orthorhombic gold scandium oxide (AuScO3) in Cmmm, #65 by DFT (r2SCAN) => field gradient Vzz (Sc) 8.92 ×10²¹ V/m², field gradient's asymmetry (Sc) 0.52, quadrupole coupling size (Sc) 47.5 MHz, highest NQR line (Sc) 9.89 MHz
orthorhombic CaMg3 intermetallic in Cmcm, #63 by DFT (r2SCAN) => field gradient Vzz (Ca) 0.86 ×10²¹ V/m², field gradient's asymmetry (Ca) 0.08, quadrupole coupling size (Ca) 0.844 MHz, highest NQR line (Ca) 0.181 MHz
orthorhombic barium magnesium cadmium fluoride (BaMgCdF6) in Imma, #74 by DFT (r2SCAN) => field gradient Vzz (Ba) -15.7 ×10²¹ V/m², field gradient's asymmetry (Ba) 0.10, quadrupole coupling size (Ba) 89.5 MHz, highest NQR line (Ba) 44.8 MHz, field gradient Vzz (Mg) 1.20 ×10²¹ V/m², field gradient's asymmetry (Mg) 0.38
C10H14Cl2CoN2O2 in P-1 by r2SCAN+rVV10 => field gradient Vzz (Cl) 6.46 ×10²¹ V/m², field gradient's asymmetry (Cl) 0.72, quadrupole coupling size (Cl) 12.8 MHz, highest NQR line (Cl) 6.91 MHz
monoclinic Na2Pt(SeO3)2 in C2/m, #12 by DFT (r2SCAN) => field gradient Vzz (Na) 1.26 ×10²¹ V/m², field gradient's asymmetry (Na) 0.94, quadrupole coupling size (Na) 3.17 MHz, highest NQR line (Na) 1.80 MHz, field gradient Vzz (Se) -35.5 ×10²¹ V/m², field gradient's asymmetry (Se) 0.03
cubic Sr3Pd6Al2 intermetallic in Im-3m, #229 by DFT (r2SCAN) => field gradient Vzz (Sr) 8.87 ×10²¹ V/m², field gradient's asymmetry (Sr) 0.00, quadrupole coupling size (Sr) 65.4 MHz, highest NQR line (Sr) 10.9 MHz, field gradient Vzz (Pd) 11.0 ×10²¹ V/m², field gradient's asymmetry (Pd) 0.37
cubic Eu6In2NH in Fm-3m, #225 by r2SCAN+rVV10 => field gradient Vzz (H) -0.06 ×10²¹ V/m², field gradient's asymmetry (H) 0.00, quadrupole coupling size (H) 0.0038 MHz, highest NQR line (H) 0.0029 MHz
rhombohedral calcium scandium hafnium sulfide (CaSc2HfS6) in R3, #146 by DFT (r2SCAN) => field gradient Vzz (Ca) 1.00 ×10²¹ V/m², field gradient's asymmetry (Ca) 0.00, quadrupole coupling size (Ca) 0.987 MHz, highest NQR line (Ca) 0.211 MHz, field gradient Vzz (Hf) -0.47 ×10²¹ V/m², field gradient's asymmetry (Hf) 0.00
tetragonal NbNi12Sn3 intermetallic in P4/mmm, #123 by DFT (r2SCAN) => field gradient Vzz (Nb) 2.78 ×10²¹ V/m², field gradient's asymmetry (Nb) 0.00, quadrupole coupling size (Nb) 21.5 MHz, highest NQR line (Nb) 3.58 MHz
trigonal manganese tin vanadium fluoride (MnSnVF6) in P-31c, #163 by r2SCAN+U => field gradient Vzz (V) 0.44 ×10²¹ V/m², field gradient's asymmetry (V) 0.00, quadrupole coupling size (V) 0.559 MHz, highest NQR line (V) 0.120 MHz, field gradient Vzz (F) -5.44 ×10²¹ V/m², field gradient's asymmetry (F) 0.36
orthorhombic iron zirconium chloride (FeZr6Cl14) in Cmce, #64 by r2SCAN+rVV10 => field gradient Vzz (Fe) -0.40 ×10²¹ V/m², field gradient's asymmetry (Fe) 0.87
monoclinic LaAc(BO3)2 in C2/c, #15 by DFT (r2SCAN) => field gradient Vzz (B) 2.67 ×10²¹ V/m², field gradient's asymmetry (B) 0.07, quadrupole coupling size (B) 2.62 MHz, highest NQR line (B) 1.31 MHz
orthorhombic ZrRhPtAu intermetallic in Pmmm, #47 by DFT (r2SCAN) => field gradient Vzz (Zr) 1.27 ×10²¹ V/m², field gradient's asymmetry (Zr) 0.65, quadrupole coupling size (Zr) 5.42 MHz, highest NQR line (Zr) 1.52 MHz, field gradient Vzz (Rh) -6.95 ×10²¹ V/m², field gradient's asymmetry (Rh) 0.31
Y2IrAl in P21/m by DFT (r2SCAN) => field gradient Vzz (Al) -1.19 ×10²¹ V/m², field gradient's asymmetry (Al) 0.70, quadrupole coupling size (Al) 4.22 MHz, highest NQR line (Al) 1.17 MHz
NaMnFe2(PO4)3 in C2/c by r2SCAN+U => field gradient Vzz (Na) 1.72 ×10²¹ V/m², field gradient's asymmetry (Na) 0.25, quadrupole coupling size (Na) 4.33 MHz, highest NQR line (Na) 2.19 MHz, field gradient Vzz (Mn) -2.95 ×10²¹ V/m², field gradient's asymmetry (Mn) 0.82
triclinic CuCd2(AsO4)2 in P-1, #2 by r2SCAN+U => field gradient Vzz (As) -3.87 ×10²¹ V/m², field gradient's asymmetry (As) 0.67, quadrupole coupling size (As) 29.1 MHz, highest NQR line (As) 15.6 MHz